First-principles data

According to HSE06 hybrid DFT, tetragonal LuVNO (space group P4/mmm, #123) has a cell volume V of 47.43 Å³ and a number of atoms in the cell of 4.